First-principles data

[r2SCAN+rVV10] Ge5 Sb1 Te7 in Cm: states at the Fermi level = 0.41 per eV per atom
[r2SCAN] Al1 Cr5 V4 in P4/mmm: states at the Fermi level = 0.82 per eV per atom
[r2SCAN+rVV10] Ce2 Mn1 Na3 Se6 in C2/m: states at the Fermi level = 0.93 per eV per atom
[r2SCAN] B2 Hf1 Ru5 V2 in P4/mbm: states at the Fermi level = 0.25 per eV per atom
[r2SCAN] Au5AlSn4 in P-1: states at the Fermi level = 0.36 per eV per atom
[r2SCAN+rVV10] Ge1 Se1 Y2 in R-3m: states at the Fermi level = 0.13 per eV per atom
[r2SCAN] In1 Pt4 Sr1 in F-43m: states at the Fermi level = 0.32 per eV per atom
[r2SCAN+rVV10] Bi1 In2 S4 in Imma: states at the Fermi level = 0.25 per eV per atom
[r2SCAN] Zr3Cu2Al7 in R-3m: states at the Fermi level = 0.31 per eV per atom
[r2SCAN] Ba1 In12 Pd6 in R-3m: states at the Fermi level = 0.41 per eV per atom
[r2SCAN+rVV10] Br9 Cs3 Mg1 Tl2 in P-3m1: states at the Fermi level = 0.038 per eV per atom
[r2SCAN] Pd3CuAu in C2/c: states at the Fermi level = 0.74 per eV per atom